BaSrGeSe4 (P21/m, No. 11) was studied in r2SCAN+rVV10, where its mean Bader charge (Ba) equals 1.49 e, its mean Bader charge (Sr) equals 1.54 e, its mean Bader charge (Ge) equals 1.02 e and its mean Bader charge (Se) equals -1.01 e.
Within r2SCAN, BaRuRhGe2 (I-4m2, No. 119) is found to have a mean Bader charge (Ba) of 1.30 e, a mean Bader charge (Ru) of -0.44 e, a mean Bader charge (Rh) of -0.61 e and a mean Bader charge (Ge) of -0.13 e.
La5Zr3N8 (R-3m, No. 166) was studied in r2SCAN, where its mean Bader charge (La) equals 1.61 e, its mean Bader charge (Zr) equals 2.20 e and its mean Bader charge (N) equals -1.83 e.
Within r2SCAN+U, MnAs3O9 (C2221, No. 20) is found to have a mean Bader charge (Mn) of 1.98 e, a mean Bader charge (As) of 2.85 e and a mean Bader charge (O) of -1.17 e.
Within r2SCAN+U+rVV10, C4H8CoO7 (P-1, No. 2) is found to have a mean Bader charge (Co) of 1.49 e, a mean Bader charge (H) of 0.50 e, a mean Bader charge (C) of 0.84 e and a mean Bader charge (O) of -1.27 e.
Within r2SCAN+rVV10, BaPtBr4 (I-4m2, No. 119) is found to have a mean Bader charge (Ba) of 1.57 e, a mean Bader charge (Pt) of 0.31 e and a mean Bader charge (Br) of -0.47 e.
MoPt2Cu (P4/mmm, No. 123) was studied in r2SCAN, where its mean Bader charge (Mo) equals 0.96 e, its mean Bader charge (Pt) equals -0.64 e and its mean Bader charge (Cu) equals 0.31 e.
BaRh4Sb12 (Im-3, No. 204) was studied in r2SCAN+rVV10, where its mean Bader charge (Ba) equals 1.27 e, its mean Bader charge (Rh) equals -0.62 e and its mean Bader charge (Sb) equals 0.10 e.
Within r2SCAN, AgRh5S8 (F-43m) is found to have a mean Bader charge (Ag) of 0.45 e, a mean Bader charge (Rh) of 0.59 e and a mean Bader charge (S) of -0.42 e.
Within r2SCAN, YWO4Cl (C2/m, No. 12) is found to have a mean Bader charge (Y) of 2.32 e, a mean Bader charge (W) of 3.00 e, a mean Bader charge (O) of -1.14 e and a mean Bader charge (Cl) of -0.76 e.
LaNi2Sn (Pnma, No. 62) was studied in r2SCAN, where its mean Bader charge (La) equals 1.40 e, its mean Bader charge (Ni) equals -0.61 e and its mean Bader charge (Sn) equals -0.18 e.
Within r2SCAN, Ca4GeSi (R-3m) is found to have a mean Bader charge (Ca) of 1.34 e, a mean Bader charge (Ge) of -2.67 e and a mean Bader charge (Si) of -2.69 e.
Within r2SCAN+U, K3CoO3 (P63/m) is found to have a mean Bader charge (K) of 0.82 e, a mean Bader charge (Co) of 1.28 e and a mean Bader charge (O) of -1.25 e.
Within r2SCAN+rVV10, LiRhI4 (C2/m) is found to have a mean Bader charge (Li) of 0.89 e, a mean Bader charge (Rh) of 0.31 e and a mean Bader charge (I) of -0.30 e.
Within r2SCAN, TiCrB (C2/m, No. 12) is found to have a mean Bader charge (Ti) of 1.36 e, a mean Bader charge (Cr) of -0.03 e and a mean Bader charge (B) of -1.33 e.
Within r2SCAN+rVV10, Li2Ba4Cd3P6 (Cmcm, No. 63) is found to have a mean Bader charge (Li) of 0.87 e, a mean Bader charge (Ba) of 1.31 e, a mean Bader charge (Cd) of 0.43 e and a mean Bader charge (P) of -1.38 e.
Within r2SCAN, Sc6SiSe2S3 (C2/m, No. 12) is found to have a mean Bader charge (Sc) of 1.62 e, a mean Bader charge (Si) of -2.01 e, a mean Bader charge (Se) of -1.45 e and a mean Bader charge (S) of -1.60 e.
Within r2SCAN, YMnAl5 (P4/mmm, No. 123) is found to have a mean Bader charge (Y) of 1.34 e, a mean Bader charge (Mn) of -2.06 e and a mean Bader charge (Al) of 0.14 e.
Within r2SCAN+rVV10, CsLiO (Cmce) is found to have a mean Bader charge (Cs) of 0.72 e, a mean Bader charge (Li) of 0.87 e and a mean Bader charge (O) of -1.59 e.
Within r2SCAN, Cu3ZnCr8Se16 (R3m) is found to have a mean Bader charge (Cu) of 0.50 e, a mean Bader charge (Zn) of 0.83 e, a mean Bader charge (Cr) of 1.25 e and a mean Bader charge (Se) of -0.77 e.
LaCu2GaAl (P4/nmm, No. 129) was studied in r2SCAN, where its mean Bader charge (La) equals 1.51 e, its mean Bader charge (Cu) equals -1.14 e, its mean Bader charge (Ga) equals -0.19 e and its mean Bader charge (Al) equals 0.95 e.
Tl3CeU2Se6 (C2/m, No. 12) was studied in r2SCAN+rVV10, where its mean Bader charge (Tl) equals 0.55 e, its mean Bader charge (Ce) equals 1.75 e, its mean Bader charge (U) equals 1.83 e and its mean Bader charge (Se) equals -1.18 e.
Lu3Al2 (P42/mnm, No. 136) was studied in r2SCAN, where its mean Bader charge (Lu) equals 1.05 e and its mean Bader charge (Al) equals -1.57 e.
Within r2SCAN, Ca4Pd5P5 (Cmcm) is found to have a mean Bader charge (Ca) of 1.45 e, a mean Bader charge (Pd) of -0.46 e and a mean Bader charge (P) of -0.70 e.
Within r2SCAN+U, Sr2MnSnO6 (Fm-3m, No. 225) is found to have a mean Bader charge (Sr) of 1.63 e, a mean Bader charge (Mn) of 2.06 e, a mean Bader charge (Sn) of 2.61 e and a mean Bader charge (O) of -1.32 e.
HfIrGa2 (Cmcm, No. 63) was studied in r2SCAN, where its mean Bader charge (Hf) equals 1.72 e, its mean Bader charge (Ir) equals -1.79 e and its mean Bader charge (Ga) equals 0.03 e.
ZnTlSb (Pnma) was studied in r2SCAN+rVV10, where its mean Bader charge (Zn) equals 0.28 e, its mean Bader charge (Tl) equals 0.32 e and its mean Bader charge (Sb) equals -0.60 e.
NbMoGaC (P63mc) was studied in r2SCAN, where its mean Bader charge (Nb) equals 1.25 e, its mean Bader charge (Mo) equals 0.88 e, its mean Bader charge (Ga) equals -0.47 e and its mean Bader charge (C) equals -1.66 e.
Ca3Ni3Zn (Cmcm, No. 63) was studied in r2SCAN, where its mean Bader charge (Ca) equals 1.26 e, its mean Bader charge (Ni) equals -1.11 e and its mean Bader charge (Zn) equals -0.45 e.
Within r2SCAN+rVV10, K3Ac3SnS8 (R-3m) is found to have a mean Bader charge (K) of 0.82 e, a mean Bader charge (Ac) of 2.07 e, a mean Bader charge (Sn) of 1.68 e and a mean Bader charge (S) of -1.29 e.
Mg3Pd (Cmcm, No. 63) was studied in r2SCAN, where its mean Bader charge (Mg) equals 1.28 e and its mean Bader charge (Pd) equals -3.84 e.
Ta2FeCo3 (R-3m, No. 166) was studied in r2SCAN, where its mean Bader charge (Ta) equals 0.86 e, its mean Bader charge (Fe) equals -0.15 e and its mean Bader charge (Co) equals -0.52 e.